First-principles data

- triclinic RbAg2ReBr8 [P-1]: r2SCAN+rVV10 mean Rb Bader volume 28.7 Å³, mean Ag Bader volume 20.5 Å³, mean Re Bader volume 14.7 Å³, mean Br Bader volume 33.1 Å³
- Sc4CuAl12 [Im-3m]: DFT (r2SCAN) mean Sc Bader volume 12.0 Å³, mean Cu Bader volume 26.3 Å³, mean Al Bader volume 17.9 Å³
- AgAl6 [P-1]: DFT (r2SCAN) mean Ag Bader volume 21.6 Å³, mean Al Bader volume 15.3 Å³
- tetragonal ScRh2Sn [I4/mmm]: DFT (r2SCAN) mean Sc Bader volume 9.8 Å³, mean Rh Bader volume 19.2 Å³, mean Sn Bader volume 17.2 Å³
- pyrite-type MgSe2: DFT (r2SCAN) mean Mg Bader volume 6.2 Å³, mean Se Bader volume 30.8 Å³
- tetragonal titanium diphosphide [P4/nmm]: DFT (r2SCAN) mean Ti Bader volume 9.1 Å³, mean P Bader volume 16.9 Å³
- orthorhombic Cs2KNpO5 [Immm]: DFT (r2SCAN) mean Cs Bader volume 34.3 Å³, mean K Bader volume 22.1 Å³, mean Np Bader volume 13.1 Å³, mean O Bader volume 16.7 Å³
- rhombohedral Ti3NbSe8 [R-3m]: r2SCAN+rVV10 mean Ti Bader volume 9.6 Å³, mean Nb Bader volume 13.2 Å³, mean Se Bader volume 28.7 Å³
- Cu3Mn3Se8 [R-3m]: DFT (r2SCAN) mean Cu Bader volume 13.8 Å³, mean Mn Bader volume 10.6 Å³, mean Se Bader volume 25.8 Å³
- monoclinic silver bismuthate [C2/m]: DFT (r2SCAN) mean Ag Bader volume 19.9 Å³, mean Bi Bader volume 13.3 Å³, mean O Bader volume 14.4 Å³
- cubic UPb3 [Pm-3m]: DFT (r2SCAN) mean U Bader volume 25.1 Å³, mean Pb Bader volume 29.9 Å³
- monoclinic HoMo2SbO9 [C2/c]: DFT (r2SCAN) mean Ho Bader volume 12.7 Å³, mean Mo Bader volume 10.9 Å³, mean Sb Bader volume 22.3 Å³, mean O Bader volume 15.9 Å³